[r²SCAN] CdIn4As4Se (R3m): non-SOC r2SCAN band gap = 0.16 eV
[HSE] ZnC4O4·2H2O (C2/c): high-frequency dielectric constant = 2.64, refractive index (RI) = 1.62, n_max − n_min = 0.290, reflectance R (hν < Eg) = 0.057, clamped-ion polarisability = 12.8 Å³ per formula unit
[r²SCAN] corundum (Al2O3), Ti-La pair (TiAl–LaAl): binding energy of the complex (isolated defects minus complex) for La_Al^2+ + Ti_Al^+ -> (La_Al–Ti_Al)^3+ = -0.40 eV, binding energy of the complex (isolated defects minus complex) for La_Al^+ + Ti_Al^+ -> (La_Al–Ti_Al)^2+ = -0.04 eV, binding energy of the complex (isolated defects minus complex) for La_Al^0 + Ti_Al^+ -> (La_Al–Ti_Al)^+ = 0.34 eV, binding energy of the complex (isolated defects minus complex) for La_Al^0 + Ti_Al^0 -> (La_Al–Ti_Al)^0 = 0.15 eV, binding energy of the complex (isolated defects minus complex) for La_Al^0 + Ti_Al^- -> (La_Al–Ti_Al)^- = 0.34 eV
[r²SCAN+rVV10 with HSE06 band edges] AgCdInSe3 (Cm), missing Ag atom (VAg), defect formation energy minimized over growth conditions (remark: further charges may be stable): E_form at the VBM (q = -1) = 0.83 eV
[GGA-PBEsol] NbMo2 (Cmcm), P = 4 GPa: mean atomic volume = 15.7 Å³/atom
[r²SCAN] Ru (P6_3/mmc), Pd–vacancy pair moving on the Ru sublattice, hcp: 3D migration barrier = 2.43 eV, activation energy for diffusion (Ea) = 5.03 eV, vacancy formation energy = 2.89 eV, E_bind of the vacancy-impurity complex (attractive if > 0) = 0.29 eV
[r²SCAN+rVV10 with HSE06 band edges] Ba2HfSe2S2 (I4/mmm), Tb replacing Ba (TbBa), defect formation energy minimized over growth conditions: formation energy with the Fermi level at midgap = -0.01 eV
[r²SCAN+U] Ca2Gd2NiMnO8 (Cm): b-axis hole mass mh,b = 0.51 m_0, hole effective mass along c = 0.53 m_0, mh* (∥ a) = 33 m_0
[PET-OMat-S (machine-learned potential)] Ta4W2TiAl (P4/mmm), superlattice with 2/2 periodicity: mean atomic volume = 17.2 Å³/atom
[r²SCAN + SOC] HfSi2O6 (C2/c), p-type carriers: 600 K Seebeck coefficient when doped to 1e+18 carriers per cubic centimeter = 791 μV/K, 600 K Seebeck coefficient when doped to 1e+19 carriers per cubic centimeter = 593 μV/K, 600 K Seebeck coefficient when doped to 1e+20 carriers per cubic centimeter = 395 μV/K, 600 K Seebeck coefficient when doped to 1e+21 carriers per cubic centimeter = 202 μV/K
[HSE] Sc2InGaN4 (Imm2): E_f = -0.98 eV/atom
[r²SCAN+rVV10] SrCa2LaSe4 (P2/m): mean atomic volume = 27.3 Å³/atom